First-principles data

[DFT (LDA)] tetragonal AgIn₂AsS₂ (space group I-4m2): lowest optical phonon at the zone centre (negative if imaginary) = 37.76 cm⁻¹